DFT results

At the rev-vdW-DF2 level, InTi2YC (P4/mmm, tetragonal) shows a cell volume of 88.53 Å³, a number of formula units Z of 1 and a volume per atom of 17.71 Å³. At the PBE+D3(BJ) level, CaNa2H2Cl2 (P4/mmm, tetragonal) shows a volume of the conventional unit cell (7 atoms) of 157.7 Å³. At the DFT (r2SCAN) level, VGaO4 (C2/m, monoclinic) shows a unit cell volume of 271.5 Å³, a number of atoms in the cell of 24 and a volume per atom of 11.31 Å³. According to r²SCAN+U, W5Cr2O13 (P-1, triclinic) has a unit-cell volume of 452.4 Å³, a number of atoms in the cell of 40 and a volume per atom of 11.31 Å³. At the SevenNet-0 (machine-learned potential) level, InGa3NAs3 (Pm) shows a conventional cell volume of 174.2 Å³ and a number of formula units Z of 1. According to SevenNet-0 (machine-learned potential), CoO (I-4m2, tetragonal) (remark: doubtful) has a unit cell volume of 48.56 Å³ and a number of atoms in the cell of 4. At the DFT (PBEsol) level, B2Al4N3As3 (P3m1, trigonal) shows a unit cell volume (Z = 1) of 158.9 Å³. According to LAK, NaSc(SeO3)2 (Pnma) has a conventional cell volume (40 atoms) of 579.6 Å³. At the DFT (r2SCAN) level, Zn4Pr2BaS8 (P2/m, monoclinic) shows a cell volume V of 380.7 Å³, a number of formula units Z of 1 and a volume per atom of 25.38 Å³. According to MACE-MPA-0 (machine-learned potential), AgCd2InSe4 (Cm) has a unit-cell volume of 476.3 Å³, a number of formula units Z of 2 and a volume per atom of 29.77 Å³. According to DFT (LDA), S (Pm-3m, cubic) has a volume of the unit cell (1 atom) of 16.36 Å³. According to EAM (force field), MoFe3 (Fm-3m, cubic) has a unit cell volume of 199.3 Å³ and a number of formula units Z of 4.